DFT results

r2SCAN+rVV10 run on BiLa4Te2Se (P2/m) finished: energy above hull (E_hull) = 22 meV per atom, cohesive energy (E_coh) = 5.20 eV/atom, Fermi-level density of states = 0.51 per eV per atom, γ_bare = 9.68 mJ/(mol K²), volumetric mass density = 6.91 g/cm³, ΔE_f with SOC = -1.800 eV/atom
r²SCAN run on amorphous Fe51Ni34B15 alloy (at.%) (remark: a learned potential made the glass) finished: lattice vibrational entropy at 300 K = 3.24 k_B per atom, phonon zero-point energy = 44.2 meV per atom
r²SCAN run on Al2CuIrNi2Ti2 (P-4m2) finished: energy above hull (E_hull) = 27 meV per atom, cohesive energy (E_coh) = 5.27 eV/atom, Fermi-level density of states = 0.59 per eV per atom, γ_bare = 11.20 mJ/(mol K²), volumetric mass density = 8.20 g/cm³, ΔE_f with SOC = -0.653 eV/atom
r²SCAN run on Ru2Nb5Ta (I4/mmm) finished: energy above hull (E_hull) = 28 meV per atom, cohesive energy (E_coh) = 6.82 eV/atom, Fermi-level density of states = 0.46 per eV per atom, γ_bare = 8.72 mJ/(mol K²), volumetric mass density = 10.52 g/cm³, ΔE_f with SOC = -0.237 eV/atom
r²SCAN run on Ru2BaKO8 (C2/m) finished: energy above hull (E_hull) = 66 meV per atom, cohesive energy (E_coh) = 4.64 eV/atom, Fermi-level density of states = 0.44 per eV per atom, γ_bare = 12.4 mJ/(mol K²), volumetric mass density = 3.80 g/cm³
PET-OMAD-S (machine-learned potential) run on Ag2Se (P212121) finished: wavenumber of the lowest-lying optical phonon at the Brillouin zone centre (negative if imaginary) = 30.41 cm^-1, mean coefficient of linear thermal expansion at T = 300 K = 23.59 ppm/°C, macroscopic Grüneisen parameter at 300 K = 2.405, heat capacity at constant pressure (300 K) = 76.86 J/(mol K), absolute entropy at 298.15 K = 142.65 J/(mol K); vs lab value: linear thermal expansion coefficient = 31.8 10⁻⁶/K (orthorhombic, 295 to 373 K, average over axes, X-ray diffraction), heat capacity = 79.2 J/(mol K) (polycrystal, 300 K), standard entropy = 150.3 J/(mol K) (298 K)
r²SCAN run on HgS2O7 (P2_1/c) finished: vib. entropy (50 K) = 38 J/(mol K), vib. entropy (100 K) = 85 J/(mol K), vib. entropy (200 K) = 159 J/(mol K), vib. entropy (298 K) = 217 J/(mol K), vib. entropy (600 K) = 350 J/(mol K), vib. entropy (1000 K) = 465 J/(mol K)
r²SCAN run on MgBa2C6O6N6 (R-3) finished: vib. entropy (50 K) = 25 J/(mol K), vib. entropy (100 K) = 84 J/(mol K), vib. entropy (200 K) = 204 J/(mol K), vib. entropy (298 K) = 304 J/(mol K), vib. entropy (600 K) = 548 J/(mol K), vib. entropy (1000 K) = 775 J/(mol K)
r²SCAN run on Ga2In8Mg (Cmmm) finished: cohesive energy (E_coh) = 2.38 eV/atom, Fermi-level density of states = 0.47 per eV per atom, γ_bare = 12.1 mJ/(mol K²), volumetric mass density = 6.58 g/cm³
r²SCAN run on GaIr5Ta4 (Pmmm) finished: energy above hull (E_hull) = 56 meV per atom, cohesive energy (E_coh) = 7.63 eV/atom, Fermi-level density of states = 0.63 per eV per atom, γ_bare = 14.9 mJ/(mol K²), volumetric mass density = 18.75 g/cm³, ΔE_f with SOC = -0.604 eV/atom
PBEsol+DMFT run on CoTi (Pm-3m), under biaxial strain of +2% in the (110) plane, other dimensions fixed finished: electronic specific-heat coefficient γ = 10.360 mJ/(mol K²)
r2SCAN+rVV10 run on Mn2Ga2S5 (P-3m1) finished: heat capacity at 50 K and constant volume = 52.2 J/(mol K), heat capacity at 100 K and constant volume = 118.8 J/(mol K), heat capacity at 200 K and constant volume = 182.7 J/(mol K), heat capacity at 298 K and constant volume = 203.4 J/(mol K), heat capacity at 600 K and constant volume = 218.7 J/(mol K), heat capacity at 1000 K and constant volume = 222.3 J/(mol K)
PBEsol+DMFT run on Ni5Ta (P-62m) finished: electronic specific-heat coefficient γ = 14.478 mJ/(mol K²)
r2SCAN, quasi-harmonic to first order, at constant pressure, with the electrons' part, if any run on GaTa3C (Cmcm) finished: r2SCAN-calculated heat capacity Cp at 300 K = 109.0 J/(mol K)
r²SCAN run on ScPd4Ag (C2/m) finished: energy above hull (E_hull) = 76 meV per atom, cohesive energy (E_coh) = 4.41 eV/atom, Fermi-level density of states = 0.37 per eV per atom, γ_bare = 5.16 mJ/(mol K²), volumetric mass density = 10.08 g/cm³
r2SCAN+U+rVV10 run on FeOF3 (P-1) finished: vib. entropy (50 K) = 17.0 J/(mol K), vib. entropy (100 K) = 46.0 J/(mol K), vib. entropy (200 K) = 96.0 J/(mol K), vib. entropy (298 K) = 134.0 J/(mol K), vib. entropy (600 K) = 211.5 J/(mol K), vib. entropy (1000 K) = 272.5 J/(mol K)